Calculated properties

## triclinic PbCuAsO$_{4}$ (space group P$\bar{1}$)
DFT-HSE06 results
high-frequency dielectric constant: 3.92
refractive index (RI): 1.98
double refraction: 0.081
reflectivity below the band gap: 0.108
electronic polarisability: 12.6 Å³ per formula unit

## monoclinic Ru$_{2}$As$_{3}$P (space group Pm)
DFT-HSE06 results
high-frequency dielectric constant: 16.4
refractive index (RI): 4.05
double refraction: 0.421
reflectivity below the band gap: 0.365
electronic polarisability: 19.5 Å³ per formula unit

## monoclinic MgCdS$_{2}$ (space group Cm)
DFT-r2SCAN results
high-frequency dielectric constant: 4.51
ionic contribution to the dielectric constant: 2.99
refractive index (RI): 2.12
double refraction: 0.009
reflectivity below the band gap: 0.129
electronic polarisability: 12.3 Å³ per formula unit

## rhombohedral Ge$_{3}$(PO$_{4}$)F$_{3}$ (space group R3)
DFT-HSE06 results
high-frequency dielectric constant: 2.94
refractive index (RI): 1.71
double refraction: 0.014
reflectivity below the band gap: 0.069
electronic polarisability: 16.6 Å³ per formula unit

## cubic WP$_{2}$O$_{7}$ (space group Pa$\bar{3}$)
r²SCAN+U and HSE06 results
remark: has imaginary modes
high-frequency dielectric constant: 2.98
refractive index (RI): 1.73
double refraction: 0.000
reflectivity below the band gap: 0.071
electronic polarisability: 13.5 Å³ per formula unit
highest polar LO phonon frequency: 1295 cm⁻¹

## Sr3Ga3TaSi2O14 (space group P321)
DFT-r2SCAN results
high-frequency dielectric constant: 3.23
ionic contribution to the dielectric constant: 10.3
refractive index (RI): 1.80
double refraction: 0.059
reflectivity below the band gap: 0.081
electronic polarisability: 30.9 Å³ per formula unit

## magnesite (MgCO$_{3}$) (space group R$\bar{3}$c)
DFT-HSE06 results
high-frequency dielectric constant: 2.63
refractive index (RI): 1.62
double refraction: 0.174
reflectivity below the band gap: 0.056
electronic polarisability: 3.89 Å³ per formula unit
experiment: refractive index 1.65 (magnesite, at 589 nm, mean of the principal indices), size of the birefringence 0.191 (magnesite, at 589 nm)

## orthorhombic TlMnZrF$_{7}$ (space group Cmcm)
r²SCAN+U and HSE06 results
high-frequency dielectric constant: 2.52
refractive index (RI): 1.59
double refraction: 0.019
reflectivity below the band gap: 0.051
electronic polarisability: 12.2 Å³ per formula unit
highest polar LO phonon frequency: 590 cm⁻¹

## olivine LiCoPO$_{4}$
DFT-HSE06 results
high-frequency dielectric constant: 2.93
refractive index (RI): 1.71
double refraction: 0.011
reflectivity below the band gap: 0.069
electronic polarisability: 6.63 Å³ per formula unit

## RbPO3 (space group Pnma)
DFT-HSE06 results
high-frequency dielectric constant: 2.18
refractive index (RI): 1.48
double refraction: 0.018
reflectivity below the band gap: 0.037
electronic polarisability: 5.96 Å³ per formula unit

## orthorhombic InI$_{2}$ (space group Pnna)
r²SCAN and r²SCAN+rVV10 results
high-frequency dielectric constant: 4.98
ionic contribution to the dielectric constant: 9.17
refractive index (RI): 2.23
double refraction: 0.093
reflectivity below the band gap: 0.145
electronic polarisability: 17.2 Å³ per formula unit

## RbScCr2O8 (space group C2/m)
DFT-HSE06 results
high-frequency dielectric constant: 3.03
refractive index (RI): 1.74
double refraction: 0.125
reflectivity below the band gap: 0.073
electronic polarisability: 19.7 Å³ per formula unit